Ag3Zn2Ga3 [#2] by r2SCAN => compression modulus 69 GPa
RaNiIO6 [#149] by r2SCAN => compression modulus 94 GPa
InGa2B2P5 [#160] by PBEsol => compression modulus 94 GPa
Zr3GeO8 [I-42m] by r2SCAN => compression modulus 219 GPa
ZrWSe4 [#160], 1/1 superlattice by GFN1-xTB (tight binding) (remark: doubtful: it relaxed to a cell whose proportions differ from the given one's by over 8%) => compression modulus 50 GPa
Mg3SiTe [#186] by r2SCAN+rVV10 => compression modulus 31 GPa
NdRh3C [Pm-3m] by r2SCAN => compression modulus 202 GPa
TiTaSnC [#187] by r2SCAN => compression modulus 167 GPa
TiMn5Co6 [#71] by r2SCAN => compression modulus 194 GPa
LiAsO3 [#52] by r2SCAN+rVV10 => compression modulus 153 GPa
Ra2ZrSnO6 [#225] by PET-MAD-S 1.6 (machine-learned potential) => compression modulus 143 GPa
Ca2Mg2As2O [#139] by r2SCAN => compression modulus 71 GPa
Co2Sn5 [#15] by r2SCAN => compression modulus 94 GPa
2H-CuInO2 by r2SCAN+U => compression modulus 139 GPa
MgCN2 [#166] by r2SCAN => compression modulus 106 GPa
Ti3Nb3W2Al4 [I4/mmm] by MACE-MPA-0 (machine-learned potential) => compression modulus 169 GPa